crystal; space group; functional; result
NaHI2; I4/mcm; SevenNet-0 (machine-learned potential); "cell volume 498.7 Å³; number of atoms in the cell 16"
CsCl-type MgAg; -; PET-MAD-S 1.6 (machine-learned potential); "cell volume (Z = 1) 35.94 Å³; volume per atom 17.97 Å³"
TiFeIr2; P4/mmm; r2SCAN; cell volume (Z = 1) 55.80 Å³
SrPbTi2O6; I4mm; r2SCAN; "cell volume 246.2 Å³; number of atoms in the cell 20; volume per atom 12.31 Å³"
B2 LiAu; -; r2SCAN; "cell volume 29.60 Å³; number of formula units Z 1"
MgCo6Ge6; P6/mmm; PET-OMat-S (machine-learned potential); cell volume (13 atoms) 171.8 Å³
HfScCo4Si4; Cmmm; LDA; "cell volume 254.7 Å³; number of atoms in the cell 20"
WTeO6; P4cc; PET-MAD-S 1.6 (machine-learned potential); "cell volume 209.7 Å³; number of formula units Z 2"
NASICON-type PbZr4(PO4)6; -; r2SCAN; "cell volume (hexagonal axes) 1560 Å³; number of atoms in the cell 105"
Nd4Ni2PbSb3; Pmm2; r2SCAN; "cell volume 270.8 Å³; number of formula units Z 1; volume per atom 27.08 Å³"
NbCo2P; Pnma; r2SCAN; "cell volume 387.5 Å³; number of formula units Z 8; volume per atom 12.11 Å³"
KBaNi4P4; P4/mmm; r2SCAN; "cell volume 183.9 Å³; number of formula units Z 1"
Sc4TiN5; I4/mmm; r2SCAN; "cell volume (Z = 2) 218.8 Å³; volume per atom 10.94 Å³"
TeSeO4; P21; optB88-vdW; "cell volume 175.3 Å³; number of formula units Z 2"
Hf2TaNbN4; Pmm2; optB88-vdW; cell volume (8 atoms) 89.38 Å³
Ga3P2As; P3m1; PET-OMat-S (machine-learned potential); "cell volume 130.9 Å³; number of atoms in the cell 6"